DFT results

- Y3Ir2Sn4 (space group C2/m): r2SCAN meta-GGA elastic tensor component C46 3.2 GPa
- ScRuRhAl (space group Pmmm): r2SCAN meta-GGA (remark: metallic, and in good metals electrons carry most of the heat) B/G ratio 2.09, longitudinal wave velocity 6.16 km s⁻¹, shear wave velocity 3.33 km s⁻¹, Debye velocity 3.72 km s⁻¹, Debye temperature T_D 452 K, glass limit of κ_lat 1.2 W m-1 K-1
- Sr2MnCdO2Se2 (space group Cm): PBEsol+DMFT calculated bandgap energy 1.8 eV
- Pd4Cu3Al2 (space group I4/mmm): DFT (PBEsol) magnetic moment 0.0 μ_B/atom
- Sr3Th2ZrP6 (space group C2/m): r²SCAN+rVV10 E above hull 24 meV/atom, E_coh per atom 5.36 eV per atom, calculated density 5.35 g/cm^3, DFT+SOC formation energy -1.543 eV per atom
- Cu3Ta2O8 (space group P-1): r2SCAN meta-GGA atomic volume 12 Å³ per atom
- AgBi2Se3Cl (space group P21/m), Sr on Ag's site, in the growth that favours it most: r²SCAN+rVV10 with HSE06 band edges formation energy with the Fermi level at midgap 1.57 eV
- AgZn2GaS4 (space group Pmn21): r2SCAN meta-GGA G-modulus 28 GPa, Young's modulus E 75 GPa
- ordered BaSe1.5S0.5 (space group P1), absolute temperature 300 K: r²SCAN+rVV10 third-order force as a percentage of the second-order force for classical thermal displacements 26, percentage contribution of four-phonon processes to the scattering of heat-carrying phonons 10, 100 × κ_C/(κ_P + κ_C) 6
- CdZn3Se2Te2 (space group P3m1): r2SCAN meta-GGA lattice constant a 4.224 Å, lattice constant c 14.05 Å, calculated density 5.520 g/cm^3, mean nearest-neighbour (NN) spacing 2.554 Å
- Zr2Ni6Cu (space group C2/m): r²SCAN with the coupling to phonons Sommerfeld coefficient γ (r2SCAN, SOC-corrected where applicable) 18.12 mJ/(mol K²)
- monoclinic BaBiO3 (space group C2/m): r2SCAN meta-GGA Ba 5p orbital occupancy per atom 5.9, barium 5p band centre (filled states only, valence band top at zero) -11.96 eV, Bi 6s orbital occupancy per atom 1.4, bismuth 6s band centre (filled states only, valence band top at zero) -8.97 eV, Bi 6p orbital occupancy per atom 1.2, bismuth 6p band centre (filled states only, valence band top at zero) -4.74 eV